When Heusler LuAu2In is calculated with r²SCAN, the centre of the filled Au d states is -5.03 eV.